At the r²SCAN+rVV10 level, amorphous In57Ga24Sn19 oxide (remark: a learned potential made the glass) shows a high-frequency relative permittivity (ε∞) of 4.26 and a static dielectric constant ε0 of 15.2.